Computed values

Cu2Nb3S6 in Cm / r²SCAN / unit cell volume 388.3 Å³ / number of formula units Z 2